Simulation summary

With Meep, on r2SCAN, we obtain for TiB12 in Fm-3m an extinction ratio of the wire grid at 365 nm of 32.5 dB and a wire-grid polarizer transmittance at 365 nm of 64 %.
With Meep, on r2SCAN+rVV10 with the gap of HSE06, we obtain for RhAsSe in P2_13 an extinction ratio of the wire grid at 365 nm of 49.5 dB and a wire-grid polarizer transmittance at 365 nm of 59 %.
With Meep, on r2SCAN+U, we obtain for rhombohedral BFO in R3c (gap: own, wavelength: 365, period: 100, width: 30, height: 150) an extinction ratio of the wire grid at 365 nm of 11.3 dB and a wire-grid polarizer transmittance at 365 nm of 79 %.